Simulation summary

[r2SCAN] Pr3WO6(BO3) in P63: clamped-ion dielectric permittivity ε(∞) = 4.15, ε_ion = 10.4, refraction index = 2.04, n_max − n_min = 0.017, reflectance in the transparent region below the gap = 0.117, electronic contribution to the polarizability = 22.7 Å³ per formula unit
[r²SCAN+rVV10] AgMg(110) coating on platinum silicide (111) (remark: this method failed its lab check): ideal work of separation (W_sep) = 2.36 J m⁻², work of adhesion (capped at twice the metal surface energy) = 2.18 J m⁻², angle of contact = 0 degrees
[LAK] YScGaN3 in No. 44: electron effective mass = 0.42 m0
[rSCAN] (110) KHS surface in No. 26, film thickness 4.1 Å: E_vac − E_CBM = 1.01 eV